Simulation summary

PBE+D3(BJ) gives orthorhombic Nb₂S₃Te (space group #31) a unit cell volume of 247.0 Å³ and a number of formula units Z of 2. SCAN+rVV10 gives Ba2CdH6 (space group I4/mmm) a unit cell volume of 262.1 Å³, a number of atoms in the cell of 18 and a volume per atom of 14.56 Å³. r2SCAN meta-GGA gives orthorhombic CrGa₄ (space group #58) a conventional cell volume of 176.5 Å³ and a number of formula units Z of 2. rVV10 predicts that CdO (space group Fm-3m) has a unit cell volume (8 atoms) of 109.4 Å³. r2SCAN meta-GGA gives Sr2Ca2Sb2Te (space group I4/mmm) a unit-cell volume (Z = 2) of 546.1 Å³ and a volume per atom of 39.01 Å³. r2SCAN+rVV10 gives CsKLiI3 (space group Cmcm) a unit cell volume of 1018 Å³ and a number of formula units Z of 4. r2SCAN meta-GGA predicts that cubic ZrPd₇ (space group #225) has a unit-cell volume of 495.0 Å³ and a number of atoms in the cell of 32. PET-OMat-S (machine-learned potential) gives orthorhombic KGeNO (space group #29) a unit cell volume (Z = 4) of 251.9 Å³. r2SCAN meta-GGA gives rhombohedral MgPb₃S₄ (space group #166) a unit cell volume (hexagonal axes, 24 atoms) of 583.8 Å³. PET-OMat-S (machine-learned potential) gives monoclinic Hf₅MoC₄N₂ (space group #12) a unit cell volume (Z = 2) of 285.1 Å³ and a volume per atom of 11.88 Å³. MS1 predicts that tetragonal ScMnPd₂ (space group #123) has a volume of the conventional unit cell of 63.76 Å³ and a number of formula units Z of 1. SevenNet-l3i5 (machine-learned potential) predicts that Au2SnBi2 (space group P21/m) has a volume of the conventional unit cell of 271.1 Å³ and a number of formula units Z of 2.